Simulation summary

Compound; Space group; Theory; Width of the clear window above the lowest plasmon [eV]; Width of the hyperbolic range of photon energy [eV]; Chroma C*; Lightness L*; Redness a*; Yellowness b*
SrIn4O6; Cmcm; r²SCAN; 0.00; 0.56; 38; 47; 20; 32
La4MgO12Ti3; P-1, #2; r²SCAN; 0.00; 0.00; 4; 43; 4; 0.0